Computed values

We ran DFT-r2SCAN on LaNaNb₄O₁₂ (I4/mmm) and found that its volume of the unit cell is 488.5 Å³, its number of atoms in the cell is 36 and its volume per atom is 13.57 Å³.
When RhSnSr (Pnma) is calculated with DFT-PBEsol, the unit cell volume is 276.4 Å³ and the number of formula units Z is 4.
We ran DFT-PBEsol on CGaTi₂ (R3̄m) and found that its volume of the unit cell (hexagonal axes, Z = 3) is 160.3 Å³.
We ran PET-MAD-S 1.6 (machine-learned potential) on marcasite FeTe₂ and found that its unit cell volume is 127.1 Å³ and its number of atoms in the cell is 6.
When CuHfSb₂ (I4̄2d) is calculated with HSE06+D3, the unit-cell volume (16 atoms) is 329.1 Å³.
We ran DFT-PBE on antifluorite K₂Se (Fm3̄m) and found that its cell volume (12 atoms) is 464.3 Å³ and its volume per atom is 38.69 Å³.
When Ag₂Al₂Mg₆PdPtY₆ (P6̄) is calculated with BEEF-vdW, the unit cell volume (18 atoms) is 418.2 Å³.
When Mg₁₆O₂₄PtSr₇ (Fmm2) is calculated with PBE0, the volume of the unit cell is 2381 Å³ and the number of atoms in the cell is 192.
We ran DFT-HSE06 on BaLi₂Ni₃ (P6/mmm) and found that its unit-cell volume is 94.40 Å³, its number of atoms in the cell is 6 and its volume per atom is 15.73 Å³.
When As₃Bi₄Ga₂In₅ (R3m) is calculated with PET-MAD-S 1.6 (machine-learned potential), the unit cell volume (hexagonal axes, Z = 3) is 1353 Å³.
We ran DFT-PBEsol on Au3NbSeS2Te (Cm) and found that its unit cell volume is 421.5 Å³, its number of formula units Z is 2 and its volume per atom is 26.34 Å³.
We ran SevenNet-l3i5 (machine-learned potential) on Pd7Al3 (C2/m) and found that its volume of the conventional unit cell is 298.2 Å³ and its number of atoms in the cell is 20.
We ran DFT-PBEsol on anatase HfO₂ and found that its unit cell volume is 167.0 Å³ and its number of atoms in the cell is 12.
We ran DFT-r2SCAN on CuSbSe (Pmn2₁) and found that its unit cell volume (6 atoms) is 128.3 Å³.
When Cl₆PuTlV (P3̄1c) is calculated with r2SCAN+U, the unit cell volume is 562.1 Å³ and the number of formula units Z is 2.
When A15 Cr₃Ga (Pm3̄n) is calculated with SCAN, the volume of the unit cell is 112.3 Å³ and the number of formula units Z is 2.